Calculated properties

## GaFeHf4 (#124)
GGA-PBEsol results
conventional cell volume: 222.0 Å³
number of formula units Z: 2

## Cu4LiNa3O4 (#44)
MACE-MPA-0 (machine-learned potential) results
volume of the unit cell: 359.1 Å³
number of formula units Z: 2

## CuGe2O5 (#2)
MACE-MPA-0+D3(BJ) (machine-learned potential) results
unit cell volume: 169.6 Å³
number of atoms in the cell: 16

## Mg3Co4Ge3 (P4/nmm)
r²SCAN results
unit cell volume: 1183 Å³
number of atoms in the cell: 80
volume per atom: 14.79 Å³

## Sc2ZrAs2Se2 (P63/mmc)
r²SCAN+rVV10 results
unit cell volume (Z = 2): 337.4 Å³

## BiRb2Cs (#225)
r²SCAN+rVV10 results
volume of the conventional unit cell: 717.0 Å³
number of atoms in the cell: 16
volume per atom: 44.81 Å³

## molybdenum ditelluride (#64)
r²SCAN+rVV10 results
conventional cell volume (24 atoms): 631.2 Å³

## In3Al3N4As2 (P3m1)
PET-OMat-S (machine-learned potential) results
unit cell volume: 204.1 Å³
number of atoms in the cell: 12
volume per atom: 17.01 Å³

## IrNb8 (#139)
r²SCAN+SOC results
volume of the conventional unit cell: 314.5 Å³
number of formula units Z: 2

## ordered Cd0.5Mg0.5S0.5Se0.5 (#156)
MACE-MPA-0+D3(BJ) (machine-learned potential) results
unit cell volume (4 atoms): 102.6 Å³

## wurtzite magnesium sulphide
GGA-PBEsol results
volume of the conventional unit cell (4 atoms): 90.09 Å³

## K2Cs2SI2 (#139)
r²SCAN+rVV10 results
unit cell volume (14 atoms): 671.3 Å³